We ran r²SCAN on intermetallic Ni$_{4}$PdPt$_{4}$ (space group I4/mmm) and found that its Fermi-level density of states g(E$_{F}$) in the presence of SOC is 1.28 per eV per atom.

When intermetallic Sr$_{2}$Ga$_{5}$Sn (space group Cmcm) is calculated with r²SCAN, the Fermi-level density of states g(E$_{F}$) in the presence of SOC is 0.30 per eV per atom.

We ran r²SCAN on intermetallic CoIr (space group C2/m) and found that its Fermi-level density of states g(E$_{F}$) in the presence of SOC is 1.03 per eV per atom and its binding energy per atom relative to free atoms (SOC included) is 5.46 eV/atom.

We ran r2SCAN+U on the potassium thallium nickel fluoride K$_{2}$TlNi$_{3}$F$_{12}$ (space group R$\bar{3}$m) and found that its Fermi-level density of states g(E$_{F}$) in the presence of SOC is 0.03 per eV per atom.

When the sodium platinum germanide Na$_{3}$Pt$_{4}$Ge$_{4}$ (space group I$\bar{4}$3m) is calculated with r²SCAN, the Fermi-level density of states g(E$_{F}$) in the presence of SOC is 0.28 per eV per atom.

We ran r²SCAN on intermetallic YPt$_{2}$Al$_{3}$ (space group C2/m) and found that its Fermi-level density of states g(E$_{F}$) in the presence of SOC is 0.43 per eV per atom and its binding energy per atom relative to free atoms (SOC included) is 5.29 eV/atom.

We ran r2SCAN+rVV10 on Th2RuBr2 (space group R-3m) and found that its Fermi-level density of states g(E$_{F}$) in the presence of SOC is 0.21 per eV per atom.

We ran r²SCAN on intermetallic Ba$_{2}$Au$_{4}$AlSn$_{3}$ (space group P$\bar{4}$m2) and found that its Fermi-level density of states g(E$_{F}$) in the presence of SOC is 0.42 per eV per atom.

When MgIrB4 (space group Pbam) is calculated with r²SCAN, the Fermi-level density of states g(E$_{F}$) in the presence of SOC is 0.11 per eV per atom and the binding energy per atom relative to free atoms (SOC included) is 5.72 eV/atom.

We ran r²SCAN on intermetallic Ag$_{12}$Au$_{3}$In (space group P4/mmm) and found that its Fermi-level density of states g(E$_{F}$) in the presence of SOC is 0.26 per eV per atom.

When intermetallic TaRh (space group P4/mmm) is calculated with r²SCAN, the Fermi-level density of states g(E$_{F}$) in the presence of SOC is 0.71 per eV per atom and the binding energy per atom relative to free atoms (SOC included) is 6.89 eV/atom.

We ran r²SCAN on intermetallic Hf$_{5}$Mn$_{4}$Ag (space group P4/mmm) and found that its Fermi-level density of states g(E$_{F}$) in the presence of SOC is 0.70 per eV per atom.

When the calcium rhodium platinum germanide Ca$_{2}$RhPtGe$_{4}$ (space group Amm2) is calculated with r²SCAN, the Fermi-level density of states g(E$_{F}$) in the presence of SOC is 0.35 per eV per atom.

We ran r²SCAN on intermetallic MnNiPdAu (space group I$\bar{4}$m2) and found that its Fermi-level density of states g(E$_{F}$) in the presence of SOC is 0.99 per eV per atom.

When the strontium gold germanide Sr$_{3}$Au$_{3}$Ge$_{2}$ (space group Cmcm) is calculated with r²SCAN, the Fermi-level density of states g(E$_{F}$) in the presence of SOC is 0.31 per eV per atom.

We ran r²SCAN on intermetallic Ti$_{3}$TaMn$_{2}$ (space group P4/mmm) and found that its Fermi-level density of states g(E$_{F}$) in the presence of SOC is 0.91 per eV per atom and its binding energy per atom relative to free atoms (SOC included) is 4.69 eV/atom.